First-principles data

| compound | space group | theory | electrons' distance to the next band at their edge [eV] | holes' least distance to the next band, among the states near their edge [eV] | hole mass in the lightest direction [mₑ] | distance from the holes' edge to the other spin's [eV] | holes' distance to the next band at their edge [eV] |
|---|---|---|---|---|---|---|---|
| Sr2OCl2 | Ibam | r2SCAN meta-GGA | 1.64 | 0.22 | 1.70 | 0.00 | 0.39 |